Calculated properties

With r²SCAN, we obtain for Be₂InZr₂ [#164] a cell volume (5 atoms) of 91.30 Å³.
Calculations on ClITl₂ [#38] with rVV10 yield a cell volume of 286.4 Å³ and a number of formula units Z of 2.
With r²SCAN-L, we obtain for Hf2TaC2 [R-3m] a cell volume (hexagonal axes) of 211.4 Å³ and a number of atoms in the cell of 15.
Calculations on MgSb₂Te₄ [#166] with r²SCAN+rVV10 yield a cell volume (hexagonal axes) of 656.7 Å³ and a number of atoms in the cell of 21.
With r²SCAN+D4, we obtain for CuS₃Sb [#148] a cell volume (hexagonal axes, 30 atoms) of 622.8 Å³ and a volume per atom of 20.76 Å³.
Calculations on WVS3Te [P3m1] with r²SCAN+D3(BJ) yield a cell volume of 116.2 Å³, a number of atoms in the cell of 6 and a volume per atom of 19.36 Å³.
Calculations on TaW3Mo [Fmm2] with PBEsol yield a cell volume of 318.9 Å³ and a number of atoms in the cell of 20.
With PET-OMat-S (machine-learned potential), we obtain for Zn4S3Se [P-43m] a cell volume of 168.2 Å³ and a number of formula units Z of 1.
Calculations on CN₂Nb₃ [#139] with LDA yield a cell volume of 126.4 Å³ and a number of atoms in the cell of 12.
Calculations on In₃O₆Sn [#148] with r²SCAN+rVV10 yield a cell volume (hexagonal axes) of 1644 Å³ and a number of atoms in the cell of 120.
Calculations on B₄Mn₂Ta [#71] with PBE yield a cell volume of 123.3 Å³, a number of formula units Z of 2 and a volume per atom of 8.810 Å³.
With r²SCAN+rVV10, we obtain for HgLiSb₄Tl₃ [#215] a cell volume (Z = 1) of 294.9 Å³.
Calculations on CaCoOS [#63] with MACE-MPA-0 (machine-learned potential) yield a cell volume of 260.0 Å³ and a number of atoms in the cell of 16.
Calculations on gamma-TiAl [P4/mmm] with BLYP yield a cell volume (Z = 1) of 33.40 Å³.
With PET-OMat-S (machine-learned potential), we obtain for Ti2Sn [P-62m] a cell volume of 113.1 Å³, a number of atoms in the cell of 6 and a volume per atom of 18.85 Å³.
Calculations on MgTm [Pm-3m] with r²SCAN-L yield a cell volume of 56.07 Å³ and a number of formula units Z of 1.
Calculations on CrMo5Ge2 [P-4m2] with SevenNet-l3i5 (machine-learned potential) yield a cell volume of 118.7 Å³ and a number of atoms in the cell of 8.
Calculations on CuInIr₄O₈ [#216] with PBE yield a cell volume of 699.7 Å³, a number of atoms in the cell of 56 and a volume per atom of 12.49 Å³.
With r²SCAN, we obtain for LaPtAs [I41md] a cell volume of 272.9 Å³ and a number of formula units Z of 4.
Calculations on Cd3MgSeTe3 [R3m] with LDA yield a cell volume (hexagonal axes) of 762.2 Å³ and a number of atoms in the cell of 24.
With r²SCAN+D3(BJ), we obtain for Bi₃Hf₄Ni₄Sb [#42] a cell volume (Z = 4) of 1026 Å³ and a volume per atom of 21.38 Å³.
Calculations on AsCu₃SSe₃ [#160] with LDA yield a cell volume (hexagonal axes) of 472.3 Å³, a number of formula units Z of 3 and a volume per atom of 19.68 Å³.
Calculations on F₂HK₃ [#164] with MS0 yield a cell volume of 120.5 Å³, a number of atoms in the cell of 6 and a volume per atom of 20.08 Å³.
Calculations on ClDy₂IS₂ [#25] with r²SCAN+rVV10 yield a cell volume of 178.8 Å³ and a number of atoms in the cell of 6.
Calculations on I₆InK₂Y [#146] with PET-OMAD-S (machine-learned potential) yield a cell volume (hexagonal axes) of 1338 Å³ and a number of atoms in the cell of 30.
With r²SCAN+rVV10, we obtain for BeCl₃Cs [#38] a cell volume of 252.5 Å³, a number of formula units Z of 2 and a volume per atom of 25.25 Å³.
Calculations on Ba3P14 [R32] with r²SCAN+rVV10 yield a cell volume (hexagonal axes, 51 atoms) of 1339 Å³.
Calculations on Cs₆MgTe₄ [#186] with r²SCAN+rVV10 yield a cell volume (22 atoms) of 1081 Å³.
With r²SCAN+rVV10, we obtain for Ag5SbPON [P1] a cell volume (Z = 8) of 1258 Å³.
With PBEsol, we obtain for FeMnPt₂ [#123] a cell volume of 54.26 Å³ and a number of atoms in the cell of 4.
Calculations on AgBa₂CuGe₆ [#38] with SOGGA11 yield a cell volume (Z = 2) of 458.8 Å³.
Calculations on Al₄GaN₅ [#87] with r²SCAN yield a cell volume (20 atoms) of 169.2 Å³ and a volume per atom of 8.462 Å³.